| crystal | symmetry | theory | result |
|---|---|---|---|
| KCuS | P-6m2 | PET-OMat-S (machine-learned potential) | cell volume 66.05 Å³; number of formula units Z 1 |
| NaTh₂Se₄S₂ | Immm | r2SCAN+rVV10 | volume of the conventional unit cell (18 atoms) 462.1 Å³; volume per atom 25.67 Å³ |